tantalum ditelluride (P6_3/mmc) was studied in optB88-vdW, where its unit cell volume (6 atoms) equals 171.2 Å³.
Within DFT-r2SCAN, CuNaF2 (R-3m) is found to have a unit-cell volume (hexagonal axes, Z = 3) of 166.4 Å³.